{"formula": "rhombohedral Pb3Sn2Se4Te", "sg": "R3m", "xc": "HSE03", "volume of the unit cell (hexagonal axes, 30 atoms) [Å³]": 886.3}
{"formula": "rhombohedral Y2Al3In3N8", "sg": "R-3m", "xc": "PET-OMAD-S+D3(BJ) (machine-learned potential)", "conventional cell volume (hexagonal axes) [Å³]": 533.7, "number of formula units Z": 3, "volume per atom [Å³]": 11.12}
{"formula": "Sr3Al2As4", "sg": "C2/c", "xc": "r²SCAN+rVV10", "unit-cell volume [Å³]": 959.4, "number of formula units Z": 4}
{"formula": "trigonal PbHg2Sc3Hf3N5", "sg": "P3m1", "xc": "PBEsol", "unit cell volume (14 atoms) [Å³]": 207.2, "volume per atom [Å³]": 14.80}
{"formula": "hexagonal LaErNi4Ga2", "sg": "P-6m2", "xc": "r2SCAN", "unit cell volume [Å³]": 136.5, "number of atoms in the cell": 8, "volume per atom [Å³]": 17.06}
{"formula": "rhombohedral Ga2Al2As3Sb", "sg": "R3m", "xc": "PBEsol", "unit-cell volume (hexagonal axes) [Å³]": 584.7, "number of formula units Z": 3}
{"formula": "K2B4O7", "sg": "P-1", "xc": "BLYP", "cell volume V (52 atoms) [Å³]": 666.6, "volume per atom [Å³]": 12.82}
{"formula": "orthorhombic Nb5Ru6Pd", "sg": "Immm", "xc": "r2SCAN", "volume of the conventional unit cell (Z = 2) [Å³]": 373.4}
{"formula": "Cs2Li2SrBr6", "sg": "C2/m", "xc": "r²SCAN+rVV10", "conventional cell volume [Å³]": 802.3, "number of formula units Z": 2}
{"formula": "trigonal TiSi3O8", "sg": "P3", "xc": "SevenNet-l3i5 (machine-learned potential)", "unit cell volume (Z = 1) [Å³]": 216.3, "volume per atom [Å³]": 18.03}
{"formula": "trigonal MgPb3Sn2Te6", "sg": "P3m1", "xc": "PET-OMAD-S (machine-learned potential)", "unit cell volume [Å³]": 375.9, "number of formula units Z": 1, "volume per atom [Å³]": 31.33}
{"formula": "Al4C3", "sg": "C2/m", "xc": "PET-OMat-S (machine-learned potential)", "unit-cell volume (Z = 2) [Å³]": 163.2}